| compound | space group | theory | electronic contribution to the dielectric constant from r2SCAN |
|---|---|---|---|
| SrIn2Te2Cl2 | P3m1, trigonal | DFT (r2SCAN) | 5.54 |
| RbAlC4 | P6_222, hexagonal | DFT (r2SCAN) | 2.28 |
| SrZn2O3 | Cmc2_1, orthorhombic | DFT (r2SCAN) | 3.78 |
| Na2AgSbS3 | P2_1/m, monoclinic | DFT (r2SCAN) | 5.24 |
| TlCaF3 | Pnma, orthorhombic | DFT (r2SCAN) | 2.81 |
| Ca2InTa3O10 | P4/mmm, tetragonal | DFT (r2SCAN) | 4.49 |
| Mg2GaTe2I3 | P3m1, trigonal | DFT (r2SCAN) | 5.34 |
| CsLiO | P4/nmm, tetragonal | DFT (r2SCAN) | 4.07 |